[HSE06 hybrid DFT] alpha-Al2O3, defect pair of a H interstitial and a H interstitial: ε(2+/0) − Ev = 4.12 eV, Ec − ε(2+/0) = 3.99 eV, ε(0/2−) − Ev = 7.14 eV, Ec − ε(0/2−) = 0.97 eV
[HSE06 hybrid DFT] orthorhombic Al2Mo3O12, Cl-for-O substitution, on the 8d position, fractional coordinates 0.17, 0.14, 0.19: ε(+/0) − Ev = 3.48 eV, Ec − ε(+/0) = 1.80 eV
[DD-RSH-CAM] rhombohedral BaTiO3, Ru-for-Ba substitution (remark: further charges may be stable): ε(0/−) − Ev = 3.96 eV, Ec − ε(0/−) = 1.26 eV, ε(−/2−) − Ev = 4.72 eV, Ec − ε(−/2−) = 0.50 eV
[HSE06 hybrid DFT] monoclinic CaAlTaO5 in C2/c, monoclinic, H interstitial: ε(+/−) − Ev = 4.49 eV, Ec − ε(+/−) = 1.06 eV
[HSE06 hybrid DFT] monoclinic ZrO2 in P21/c, Ga on Zr's site next to Nb on Zr's site: ε(+/0) − Ev = 0.55 eV, Ec − ε(+/0) = 4.66 eV, ε(0/−) − Ev = 4.08 eV, Ec − ε(0/−) = 1.12 eV, ε(−/2−) − Ev = 4.61 eV, Ec − ε(−/2−) = 0.60 eV
[HSE06 hybrid DFT] GaAl3N4 in Pm, N on Al's site, site 1b at 1.0 0.5 0.5: ε(2+/+) − Ev = 1.23 eV, Ec − ε(2+/+) = 3.70 eV, ε(+/0) − Ev = 2.11 eV, Ec − ε(+/0) = 2.82 eV, ε(0/−) − Ev = 2.83 eV, Ec − ε(0/−) = 2.10 eV
[r2SCAN with HSE06 band edges] CaGeO3 wollastonite, La-for-Ca substitution, 2i site at (0.26, 0.43, 0.71): ε(+/0) − Ev = 4.31 eV
[HSE06 hybrid DFT] luzonite-type In3GaAs4 in P-43m, Mg on In's site: ε(0/−) − Ev = 0.03 eV, Ec − ε(0/−) = 0.55 eV
[r2SCAN with HSE06 band edges] CuPt-ordered GaAs0.5P0.5 in R3m, rhombohedral, Mg-for-Ga substitution, 3a site at (0, 0, 0.5): ε(0/−) − Ev = 0.04 eV, Ec − ε(0/−) = 1.81 eV
[r2SCAN with HSE06 band edges] Li2W2O7 in P-1, Cl on O's site, site 2i at 0.08 0.71 0.87 (remark: further charges may be stable): ε(+/0) − Ev = 3.60 eV, Ec − ε(+/0) = 1.51 eV
[HSE06 hybrid DFT] melt-quenched amorphous ZrAlO (atomic ratio Zr:Al:O = 18.2:18.2:63.6), Ce-for-Zr substitution, site average (remark: this method failed its lab check; a learned potential made the glass): ε(0/−) − Ev = 2.94 eV, Ec − ε(0/−) = 2.33 eV
[HSE06 hybrid DFT] cassiterite (SnO2), defect pair of a Sb-for-Sn substitution and a missing O atom: ε(3+/+) − Ev = 1.61 eV, Ec − ε(3+/+) = 1.23 eV